Calculated properties

Compound	Symmetry	System	Theory	Maximum distance from Sn to its first-shell neighbors [angstrom]	Average lateral strain [%]
eta-AuSn4	No. 68	+0.8% strain applied along the [100] axis	r2SCAN meta-GGA	3.070	-0.273